Q: What does r²SCAN give for cubic Ni₅CuS₈ (No. 216)?
A: The ΔE_f is -0.45 eV/atom.

Task: estimate the r2SCAN+U result for rhombohedral PdNi₃Cs₂F₁₂ (No. 166).
Answer: EFG V_zz (Cs) 0.174 ×10²¹ V/m², EFG asymmetry parameter η at the Cs site 0.21, Cs quadrupolar coupling magnitude 0.014 MHz, highest ν_NQR(Cs) 0.003 MHz, EFG V_zz (Ni) 7.75 ×10²¹ V/m² and EFG asymmetry parameter η at the Ni site 0.13

Q: What does r²SCAN give for Zr6Os7Al16 (Fm-3m)?
A: The C_abs/V of a small sphere in water (400–700 nm) is 20 μm²/μm³ and the C_abs/V of a small sphere in water (700–1350 nm) is 5.9 μm²/μm³.

Task: estimate the HSE result for orthorhombic Bi₄Pt₂Rb₃Cs (No. 38).
Answer: theoretical electronic band gap 0.80 eV

Q: What does GGA-PBEsol give for trigonal Al₄Ga₄P₅As₃ (No. 156)?
A: The volume per atom is 21.2 Å³ per atom.

Task: estimate the GGA-PBEsol result for RaTe3 (P-421m).
Answer: lattice parameter a 8.007 Å, lattice parameter c 4.313 Å, ρ 7.312 g/cm^3, mean NN distance 3.110 Å and average distance from Ra to its 14 nearest neighbors 3.831 Å

Q: What does DD-RSH-CAM give for Li on Sr's site in SrY2Si3O10 (P-1) (remark: further charges may be stable)?
A: The acceptor ionization energy (0/−) is 2.67 eV and the E_CBM - E(0/−) is 6.18 eV.

Q: What does r2SCAN+rVV10 give for SiC(100) [F4̄3m] grown on tetragonal Sr₂ZnN₂(001)?
A: The shortest nearest-neighbor distance across the interface is 2.57 Å.

Task: estimate the r2SCAN+rVV10 with HSE06 band edges result for substitutional vanadium on the Zr site in monoclinic Sn₂Zr₃Se₈ (No. 12) (site 4h at 0 0.26 0.5) (remark: further charges may be stable).
Answer: FWHM at 300 K of the luminescence from hole capture by a centre of charge -2 0.26 eV

Task: estimate the r²SCAN result for trigonal Al₂GaCo (No. 164) (no spin).
Answer: ρ 5.50 g/cm^3, E_coh 3.94 eV/atom and density of states at the Fermi level 0.179 per eV per atom

Q: What does SCAN give for cubic NiSeS (No. 198)?
A: The D(E) averaged from about 0.4 eV below to about 0.4 eV above E_F is 0.685 states/eV per atom.

Q: What does HSE give for monoclinic CaAtCl (No. 12)?
A: The theoretical smallest direct gap is 4.47 eV, the theoretical electronic band gap E_g with SOC included is 3.71 eV and the theoretical lowest direct bandgap including spin-orbit interaction is 3.71 eV.

Task: estimate the r2SCAN+rVV10 result for UHCl6 (P-1).
Answer: electron effective mass at 13° from the b axis 8.6 mₑ and m_e* at 21° from [011̄] 26 mₑ

Task: estimate the r²SCAN result for hexagonal NiRu₅ (No. 187) (+2.4% uniaxial strain along [1-100]).
Answer: volume per atom 13.3 Å³ per atom

Q: What does r2SCAN+U and HSE06 give for CsVF4 (P2/c)?
A: The high-frequency relative permittivity is 2.37, the ionic dielectric constant ε_ion is 4.64, the refractive index n is 1.54, the linear birefringence is 0.025, the sub-bandgap reflectance is 0.045 and the clamped-ion polarisability is 7.42 Å³ per formula unit.

Task: estimate the r²SCAN result for Ta4AuZnC2 (P-6m2).
Answer: ε_2 at 3 eV excluding the intraband (Drude) term 15 and ε_2 at 5 eV excluding the intraband (Drude) term 7.9

Q: What does r2SCAN+rVV10 give for trigonal PtSeS (No. 156) (at 600 K)?
A: The median group velocity of heat-carrying phonons along the direction of highest thermal conductivity is 2.4 km/s and the median lifetime of the phonons responsible for heat conduction along the easiest heat-flow direction is 16 ps.

Q: What does r2SCAN+rVV10 give for monoclinic InMnLaS₃ (No. 11)?
A: The occupation n_5d per La atom is 1.8, the occupation n_4f per La atom is 0.2, the centroid of the occupied La 4f PDOS (E_VBM = 0) is -1.89 eV, the occupation n_3d per Mn atom is 5.3, the centroid of the occupied Mn 3d PDOS (E_VBM = 0) is -2.82 eV and the occupation n_5s per In atom is 1.7.

Task: estimate the HSE06 + SOC result for electrons in Zn2SnS4 (I-42m).
Answer: absolute Seebeck coefficient S(T = 600 K) at doping level N = 1e+18 cm⁻³ -424 μV/K, absolute Seebeck coefficient S(T = 600 K) at doping level N = 1e+19 cm⁻³ -233 μV/K and absolute Seebeck coefficient S(T = 600 K) at doping level N = 1e+20 cm⁻³ -86 μV/K

Task: estimate the PBEsol+DMFT result for rhombohedral CrLaH₆ (No. 166) (remark: not the ground state).
Answer: maximum PM-phase persistent d-shell moment 3.179 μB and max. d-shell μ_inst 3.373 μB

Q: What does HSE give for monoclinic PbPtS₂Se (No. 12) (remark: doubtful)?
A: The theoretical minimum direct energy gap is 0.674 eV.

Q: What does HSE give for a Mg–Zn defect pair (Mg(Al)–Zn(Al)) in corundum (Al₂O₃)?
A: The binding energy of the complex (Fermi level at the valence band maximum, energy cost of separating the pair) is -0.03 eV, the binding energy of the complex (Fermi level in the middle of the gap, energy cost of separating the pair) is -0.46 eV, the binding energy of the complex (Fermi level at the conduction band minimum, energy cost of separating the pair) is -0.46 eV and the binding energy of the complex (neutral defects, energy cost of separating the pair) is 0.42 eV.

Q: What does r²SCAN give for La12In3Sn (P4/mmm) (remark: metallic, and in good metals electrons carry most of the heat)?
A: The ratio of bulk to shear moduli (K/G) is 1.62, the longitudinal acoustic velocity is 3.17 km/s, the shear sound velocity is 1.84 km/s, the average sound velocity is 2.04 km/s, the Θ_D is 191 K and the glass limit of κ_lat is 0.37 W/mK.

Q: What does r2SCAN+rVV10 shifted to the HSE06 gap give for orthorhombic Pb₃O₅Te (No. 36)?
A: The direct absorption onset at α = 1 μm⁻¹ is 3.51 eV, the theoretical E_onset − E_g is 0.23 eV, the direct absorption onset at α = 10 μm⁻¹ is 3.92 eV, the coefficient of direct absorption for 589 nm light is 0.00 per μm and the ideal solar cell efficiency η (thickness L = 0.5 μm, direct absorption) is 1.2 %.